First-principles data

compound & space group & functional & result \\
\hline
orthorhombic Mn$_{2}$VO$_{4}$(OH) & Pnma, No. 62 & r²SCAN+U & volume of the conventional unit cell 831.6 Å³; number of formula units Z 8 \\
hexagonal La$_{2}$Ni$_{3}$Ge & P$\bar{6}$m2, No. 187 & HSE06 & volume of the conventional unit cell 120.5 Å³; number of atoms in the cell 6; volume per atom 20.09 Å³ \\
Hf4AuHgC2 & P-6m2 & MACE-MPA-0 (machine-learned potential) & volume of the conventional unit cell (Z = 1) 135.0 Å³ \\
trigonal LiYPt$_{2}$P$_{2}$ & P$\bar{3}$m1, No. 164 & r²SCAN & volume of the conventional unit cell 96.60 Å³; number of formula units Z 1 \\
rhombohedral Zn$_{5}$S$_{4}$Se & R3m, No. 160 & PET-OMat-S (machine-learned potential) & volume of the conventional unit cell (hexagonal axes) 626.0 Å³; number of formula units Z 3 \\
cubic calcium oxide & Pm$\bar{3}$m, No. 221 & r²SCAN+rVV10 & volume of the conventional unit cell 24.20 Å³; number of formula units Z 1 \\
hexagonal barium hafnium sulfide & P6$_{3}$/mmc, No. 194 & PET-OMat-S (machine-learned potential) & volume of the conventional unit cell (Z = 2) 257.7 Å³; volume per atom 25.77 Å³ \\
orthorhombic ReRh & Pnma, No. 62 & r²SCAN & volume of the conventional unit cell 224.5 Å³; number of formula units Z 8 \\
monoclinic AgPtF$_{6}$ & C2/c, No. 15 & r²SCAN & volume of the conventional unit cell 432.0 Å³; number of formula units Z 4; volume per atom 13.50 Å³ \\
hcp Ru & P63/mmc & vdW-DF3-opt1 & volume of the conventional unit cell 26.91 Å³; number of atoms in the cell 2 \\
triclinic KVMoO$_{6}$ & P$\bar{1}$, No. 2 & r²SCAN & volume of the conventional unit cell 261.5 Å³; number of atoms in the cell 18; volume per atom 14.53 Å³ \\
rhombohedral CdInPTe & R3m, No. 160 & PBEsol & volume of the conventional unit cell (hexagonal axes) 353.0 Å³; number of formula units Z 3 \\
orthorhombic InGa$_{2}$PSb$_{2}$ & Imm2, No. 44 & SevenNet-0 (machine-learned potential) & volume of the conventional unit cell (Z = 2) 343.6 Å³ \\
Cs4H3Br & Pmmm & PBEsol & volume of the conventional unit cell (8 atoms) 290.1 Å³; volume per atom 36.26 Å³ \\
tetragonal LaNi$_{2}$P$_{2}$ & I4/mmm, No. 139 & r²SCAN & volume of the conventional unit cell 160.2 Å³; number of atoms in the cell 10 \\
monoclinic Fe$_{4}$Ni & C2/m, No. 12 & PBEsol & volume of the conventional unit cell (10 atoms) 111.1 Å³; volume per atom 11.11 Å³ \\